DFT results

At the r2SCAN level, Ba4PdGa (space group C2/c) shows a field gradient Vzz (Pd) of -3.75 ×10²¹ V/m², a field gradient's asymmetry (Pd) of 0.96, a quadrupole coupling size (Pd) of 59.8 MHz, a highest NQR line (Pd) of 15.9 MHz, a field gradient Vzz (Ga) of 5.71 ×10²¹ V/m² and a field gradient's asymmetry (Ga) of 0.14.
At the CHGNet 0.3.0 (machine-learned potential) level, elemental ruthenium (Ru) (-1.6% biaxial strain in the (0001) plane) shows a lowest optical phonon at the zone centre (negative if imaginary) of 34.94 cm⁻¹.
At the r2SCAN+U level, Mn2O3F (space group Imma) shows a magnetic moment of 1.17 μB per atom.
At the r2SCAN level, AgInSiS4 (space group I-4) shows an electron Frohlich coupling of 0.875, an electron polaron binding of 25 meV, an electron polaron mass of 0.33 m_e, a hole Frohlich coupling of 1.71 and a hole polaron binding of 48 meV.
According to r2SCAN, BaPb(CO3)2 (space group C2/c) has a field gradient Vzz (C) of 2.93 ×10²¹ V/m² and a field gradient's asymmetry (C) of 0.11.
At the r2SCAN+rVV10 level, RbK3Np2Se6 (space group C2/m) shows a distance to the next valence band of its spin of 0.02 eV.
At the r2SCAN level, Ni2Te (space group P4/nmm) shows a magnetic moment of 0.00 μB per atom.
According to HSE06 + SOC, electron carriers in Zn2GeS4 (space group I-42m) has a highest power factor over relaxation time (300 K) of 9.7 ×10¹⁰ W/(m K² s), a highest power factor over relaxation time (600 K) of 27 ×10¹⁰ W/(m K² s) and a highest power factor over relaxation time (900 K) of 41 ×10¹⁰ W/(m K² s).
According to r2SCAN+U+rVV10, Hg3FeO2F6 (space group R-3m) has a volume of 13.6 Å³ per atom.
At the r2SCAN level, Li4CePu3S8 (space group R-3m) shows a volume of 21.8 Å³ per atom.
At the r2SCAN level, LaPdPt4 (space group F-43m) shows a colour CIELAB (L*) of 83, a colour CIELAB (a*) of -5, a colour CIELAB (b*) of 1 and a colour CIELAB (C*) of 5.
At the r2SCAN+rVV10 level, Au3ZrTe4 (space group P-43m) shows a unscreened plasma energy of free electrons of 2.69 eV, a lowest plasmon of 13.26 eV, a sunlight absorbed by an opaque piece of 67 %, a daylight through a 10 nm film of 37 % and a mean interband ε2 from 800 to 2500 nm of 5.3.